At the PBEsol+SOC level, hexagonal Hf₂Zr₃NbN₆ (space group P6̄2m, hexagonal) shows an electronic DOS in a window of about ±0.4 eV centered on the Fermi energy of 0.326 states/eV per atom. At the HSE06 level, a neutral Pd antisite on the Ta site in tetragonal Ta₂Pd₉Zn (space group P4/mmm, tetragonal) (simulation box of 24 atoms) shows an electronic DOS in a window of about ±0.4 eV centered on the Fermi energy of 0.376 states/eV per atom. According to PBEsol, Ti2Mn4Al3 (space group P-3m1) has an electronic DOS in a window of about ±0.4 eV centered on the Fermi energy of 0.727 states/eV per atom, an electron spin polarization in an energy window around EF of -53.25 % and a maximum local spin moment of 1.467 μ_B. At the PBEsol level, substitutional Y on the La site in tetragonal CaLa₂Pd₃ (space group P4/mmm, tetragonal) (1 out of 8) shows an electronic DOS in a window of about ±0.4 eV centered on the Fermi energy of 0.629 states/eV per atom. At the PBEsol level, tetragonal V₂Mn₄GeSi (space group P4/mmm, tetragonal) (P4/mmm-ordered, unlike-pair fraction 67%) shows an electronic DOS in a window of about ±0.4 eV centered on the Fermi energy of 0.773 states/eV per atom, an electron spin polarization in an energy window around EF of -44.29 %, a maximum local spin moment of 0.597 μ_B and a total energy with respect to the P4/mmm configuration with 100% unlike-atom pairs of 61.61 meV atom⁻¹. At the r2SCAN+D3(BJ) level, monoclinic Pt₄S₃Se₃Te₂ (space group Cm, monoclinic) shows an electronic DOS in a window of about ±0.4 eV centered on the Fermi energy of 0.282 states/eV per atom. At the r2SCAN level, a neutral Al-site vacancy in tetragonal Zr₂InAl (space group P4/mmm, tetragonal) (simulation box of 32 atoms) (remark: doubtful: the average over energy may be far from the value at the Fermi level itself, and can even change the other way) shows an electronic DOS in a window of about ±0.4 eV centered on the Fermi energy of 0.678 states/eV per atom. At the r2SCAN level, substitutional Au on the Cu site in hexagonal Ba₄Mg₂RhCu (space group P6̄m2, hexagonal) (1 out of 4) shows an electronic DOS in a window of about ±0.4 eV centered on the Fermi energy of 0.828 states/eV per atom. According to r2SCAN+SOC, N substituting for C in YPt2B2C (space group I4/mmm) (11.1% N) has an electronic DOS in a window of about ±0.4 eV centered on the Fermi energy of 0.286 states/eV per atom. According to vdW-DF3-opt1, a neutral Y-on-Bi antisite in YAuBi2 (space group P4/mmm) (32-atom cell) has an electronic DOS in a window of about ±0.4 eV centered on the Fermi energy of 0.452 states/eV per atom. According to r2SCAN, orthorhombic CaLaY₂Te₄ (space group Cmmm, orthorhombic) has an electronic DOS in a window of about ±0.4 eV centered on the Fermi energy of 0.551 states/eV per atom and a total energy with respect to the P2/m-ordered phase of 20.68 meV atom⁻¹. According to SCAN, orthorhombic Ta₃WAl₁₂ (space group Immm, orthorhombic) ((001)-plane biaxial strain: +3%) has an electronic DOS in a window of about ±0.4 eV centered on the Fermi energy of 0.282 states/eV per atom. According to r2SCAN, substitutional Se on the Cl site in orthorhombic Rb₂AgBr₃Cl (space group Amm2, orthorhombic) (doped with 12.5% selenium) has an electronic DOS in a window of about ±0.4 eV centered on the Fermi energy of 0.287 states/eV per atom. According to PBEsol, cubic WCo₄Pt (space group F4̄3m, cubic) has an electronic DOS in a window of about ±0.4 eV centered on the Fermi energy of 1.445 states/eV per atom, an electron spin polarization in an energy window around EF of -43.82 % and a maximum local spin moment of 0.705 μ_B. At the HSE06 level, substitutional Pt on the Fe site (site 2 of 4) in rhombohedral Sc₃Fe₈Ga (space group R3m, rhombohedral) (doped with 12.5% platinum) shows an electronic DOS in a window of about ±0.4 eV centered on the Fermi energy of 0.402 states/eV per atom, an electron spin polarization in an energy window around EF of -24.98 %, a total magnetization of the cell of 17.55 μ_B and a maximum local spin moment of 3.100 μ_B. According to r2SCAN+rVV10, substitutional Co on the Fe site (site 3 of 3) in orthorhombic Fe₃PdNi₄ (space group Pmma, orthorhombic) (1 out of 12) has an electronic DOS in a window of about ±0.4 eV centered on the Fermi energy of 0.661 states/eV per atom, an electron spin polarization in an energy window around EF of -58.62 %, a total magnetization of the cell of 47.24 μ_B and a maximum local spin moment of 3.195 μ_B. At the rev-vdW-DF2 level, trigonal Hf₃ZrSe₅Te₃ (space group P3m1, trigonal) (at the lattice parameters of Hf₃TiSe₅Te₃) shows an electronic DOS in a window of about ±0.4 eV centered on the Fermi energy of 0.230 states/eV per atom. At the r2SCAN+rVV10 level, Zr7W6O30 (space group P3) (on the lattice of Ti7W6O30) shows an electronic DOS in a window of about ±0.4 eV centered on the Fermi energy of 0.247 states/eV per atom. At the r2SCAN level, P substituting for As in Ba2Pt6GeAs (space group R-3m) (1 in 4) shows an electronic DOS in a window of about ±0.4 eV centered on the Fermi energy of 0.364 states/eV per atom. At the PBEsol level, LaAuAlGa2 (space group Imm2) shows an electronic DOS in a window of about ±0.4 eV centered on the Fermi energy of 0.279 states/eV per atom. According to HSE06, tetragonal AgCd₅ (space group I4/mcm, tetragonal) has an electronic DOS in a window of about ±0.4 eV centered on the Fermi energy of 0.279 states/eV per atom. According to TPSS, Fe11Si5 (space group Pm-3m) has an electronic DOS in a window of about ±0.4 eV centered on the Fermi energy of 0.714 states/eV per atom, an electron spin polarization in an energy window around EF of 49.48 % and a maximum local spin moment of 2.581 μ_B. According to HSE06, cubic Ra₂YMoO₆ (space group Fm3̄m, cubic) has an electronic DOS in a window of about ±0.4 eV centered on the Fermi energy of 0.357 states/eV per atom. At the vdW-DF2 level, tetragonal Co₅Ni₃ (space group I4̄m2, tetragonal) shows an electronic DOS in a window of about ±0.4 eV centered on the Fermi energy of 1.149 states/eV per atom, an electron spin polarization in an energy window around EF of -57.73 % and a maximum local spin moment of 1.608 μ_B.